DFT results

r2SCAN+U run on Cs2RbTiF6 [P-1] finished: Vzz(Cs) = 1.22 ×10²¹ V/m², EFG asymmetry (Cs) = 0.23, absolute value of the nuclear quadrupole coupling constant of cesium = 0.101 MHz, Cs NQR frequency ν_NQR (highest line) = 0.022 MHz, Vzz(Rb) = 0.81 ×10²¹ V/m², EFG asymmetry (Rb) = 0.73
r2SCAN+U run on monoclinic MgMnF4 [Cm] finished: magnetic moment = 0.00 Bohr magnetons per atom
r2SCAN+rVV10 run on rhombohedral Rb2K2BeAs2 [R-3m] finished: ω_max = 810 cm^-1, highest Γ-point LO phonon wavenumber = 810 cm^-1, phonon band center = 144 cm^-1, Debye temperature from the mean phonon frequency = 275 K, widest phononic band gap = 467 cm^-1, zero-point vibrational energy = 26.7 meV atom⁻¹
HSE run on orthorhombic CuMgGeO4 [Imma] finished: calculated energy gap = 3.73 eV
r2SCAN+rVV10 run on cubic Cd3ZnSe4 [P-43m] finished: specific heat capacity at room temperature = 0.267 J g⁻¹ K⁻¹
r²SCAN run on tetragonal Ti3PdZn4 [P4/mmm] finished: Ti 3d electron count per atom (filled states) = 3.2, EF-referenced center of mass of the occupied Ti 3d partial DOS = -1.56 eV, Pd 4d electron count per atom (filled states) = 9.6, EF-referenced center of mass of the occupied Pd 4d partial DOS = -3.25 eV, Zn 3d electron count per atom (filled states) = 9.9, EF-referenced center of mass of the occupied Zn 3d partial DOS = -7.44 eV
HSE06 + SOC run on In0.375Al0.625Sb/GaAs0.125Sb0.875 on GaSb(001) finished: conduction-band offset (second layer minus the first layer) = -0.606 eV, valence-band offset (first layer minus the second layer) = -0.136 eV, calculated Eg(first layer) = 1.18 eV, calculated Eg(second layer) = 0.438 eV
r²SCAN run on orthorhombic Y11Mg9Ni4 [Cmmm] finished: magnetic moment = 0.05 Bohr magnetons per atom